Calculated properties

| crystal | space group | method | result |
|---|---|---|---|
| HfCrN2 | P-6m2 | DFT (PBE) | unit cell volume (4 atoms) 41.26 Å³ |
| CsLaCu2OI4 | P2/m | DFT (PBEsol) | unit cell volume 2285 Å³; number of atoms in the cell 72 |
| LaAgTi2O6 | R3 | r²SCANh | unit cell volume (hexagonal axes) 348.9 Å³; number of atoms in the cell 30 |
| Pb2SiC2 | R3m | DFT (PBEsol) | unit cell volume (hexagonal axes) 558.7 Å³; number of atoms in the cell 30 |
| baddeleyite-type TiO2 | - | DFT (r2SCAN) | unit cell volume 116.0 Å³; number of formula units Z 4 |
| Co2Pt3Ni2 | I4mm | DFT (r2SCAN) | unit cell volume (Z = 2) 180.1 Å³; volume per atom 12.87 Å³ |
| Au3Cu | I4/mmm | DFT (r2SCAN) | unit cell volume (Z = 4) 258.3 Å³; volume per atom 16.14 Å³ |
| LiMgAgSn | F-43m | DFT (r2SCAN) | unit cell volume 307.8 Å³; number of formula units Z 4 |
| Y2Fe3Ir | P63/mmc | DFT (PBE) | unit cell volume 197.5 Å³; number of formula units Z 2 |
| TiMnCoSn | F-43m | DFT (r2SCAN) | unit cell volume (16 atoms) 218.5 Å³ |
| Rb2LuYO4 | Pnnm | hybrid DFT (HSE06) | unit cell volume (Z = 2) 267.0 Å³ |
| Sc3Ni2Cu | P-3m1 | hybrid DFT (HSE06) | unit cell volume (Z = 2) 194.8 Å³ |
| Ag2HgGeS4 | Pc | DFT (r2SCAN) | unit cell volume 370.9 Å³; number of formula units Z 2; volume per atom 23.18 Å³ |
| BaCdO2 | P3121 | r²SCAN+U | unit cell volume 235.3 Å³; number of atoms in the cell 12 |
| Mg3ZnAl3Ge2 | P-62m | PET-OMat-S (machine-learned potential) | unit cell volume (9 atoms) 165.2 Å³; volume per atom 18.36 Å³ |
| Pd2Ga | Pnma | SCAN | unit cell volume 173.2 Å³; number of formula units Z 4 |
| K3NaZn2Se4 | Cm | DFT (PBEsol) | unit cell volume 549.6 Å³; number of formula units Z 2 |
| orthorhombic NiGe | Pnma | DFT (PBE) | unit cell volume (8 atoms) 109.6 Å³ |
| AuCu5Al2 | I4/mmm | DFT (PBEsol) | unit cell volume (16 atoms) 205.1 Å³ |
| BSeF | Amm2 | HSE06+D3 | unit cell volume 125.6 Å³; number of atoms in the cell 6; volume per atom 20.93 Å³ |
| YbCoC2 | Amm2 | DFT (r2SCAN) | unit cell volume 93.52 Å³; number of formula units Z 2 |
| Janus SnSSe | P3m1 | r²SCAN+D3(BJ)-ATM | unit cell volume (3 atoms) 74.60 Å³ |
| cubic CeO2 | - | DFT (PBEsol) | unit cell volume (12 atoms) 158.0 Å³; volume per atom 13.16 Å³ |
| Ca7Zr3Sb2O18 | P1 | DFT (r2SCAN) | unit cell volume (30 atoms) 387.6 Å³ |
| Tm2NiGa5Sn2 | P4mm | DFT (PBE) | unit cell volume 205.6 Å³; number of atoms in the cell 10 |
| ω-Zr | P6/mmm | HSE03 | unit cell volume (3 atoms) 69.26 Å³; volume per atom 23.09 Å³ |
| HgZn3Se4 | Amm2 | HISS+SOC | unit cell volume 385.4 Å³; number of formula units Z 2 |
| BaZnCd3 | I4mm | MS1 | unit cell volume 267.4 Å³; number of formula units Z 2; volume per atom 26.74 Å³ |
| In3GaSe2S2 | P3m1 | PET-MAD-S 1.6+D3(BJ) (machine-learned potential) | unit cell volume 212.9 Å³; number of formula units Z 1 |
| LaPo | Fm-3m | DFT (PBEsol) | unit cell volume (8 atoms) 280.0 Å³ |
| LiMgSn | P63/mmc | DFT (PBEsol) | unit cell volume 129.1 Å³; number of atoms in the cell 6; volume per atom 21.52 Å³ |
| KCuC2 | P42/mmc | optB88-vdW | unit cell volume (8 atoms) 181.6 Å³; volume per atom 22.70 Å³ |